DFT results

FeCo5Ga4 in P4/mmm, no. 123 (+0.8% biaxial strain in the (100) plane) was studied in PBEsol+DMFT, where its largest screened d-shell local moment in the paramagnetic phase equals 2.516 μB and its largest instantaneous d-shell magnetic moment equals 2.741 μB. Mg2Pd3As in R-3m, no. 166 was studied in PBEsol+DMFT, where its largest screened d-shell local moment in the paramagnetic phase equals 0.005 μB, its largest instantaneous d-shell magnetic moment equals 0.598 μB and its effective mass enhancement equals 1.009. Ru substituting for W in WAl5 in P6_322, no. 182 (1 in 6) was studied in PBEsol+DMFT, where its largest screened d-shell local moment in the paramagnetic phase equals 0.070 μB and its largest instantaneous d-shell magnetic moment equals 1.432 μB. Within PBEsol+DMFT, CsZnCoH6 in P312, no. 149 is found to have a largest screened d-shell local moment in the paramagnetic phase of 0.000 μB and a largest instantaneous d-shell magnetic moment of 1.188 μB.